Calculated properties

With CHGNet 0.3.0 (machine-learned potential), we obtain for SnSiO4 [Cmmm] a volume of the conventional unit cell (12 atoms) of 121.8 Å³ and a volume per atom of 10.15 Å³.

Calculations on Cu2SiSeS2 [Imm2] with DFT (r2SCAN) yield a volume of the conventional unit cell of 222.4 Å³ and a number of atoms in the cell of 12.

Calculations on ZrAgZn2 [P4/mmm] with TM yield a volume of the conventional unit cell (4 atoms) of 68.12 Å³ and a volume per atom of 17.03 Å³.

Calculations on Li3In2 [R-3m] with optB86b-vdW yield a volume of the conventional unit cell (hexagonal axes, 15 atoms) of 281.8 Å³.

Calculations on MgS [F-43m] with MS1 yield a volume of the conventional unit cell (8 atoms) of 182.4 Å³ and a volume per atom of 22.80 Å³.

With DFT (r2SCAN), we obtain for CuMn2Te2 [P4mm] a volume of the conventional unit cell (Z = 1) of 111.4 Å³.

Calculations on ZnCdGe2O6 [R3] with SevenNet-l3i5+D3(BJ) (machine-learned potential) yield a volume of the conventional unit cell (hexagonal axes, 30 atoms) of 307.8 Å³ and a volume per atom of 10.26 Å³.

Calculations on Y2Ga2Al [Immm] with DFT (r2SCAN) yield a volume of the conventional unit cell (Z = 2) of 218.0 Å³.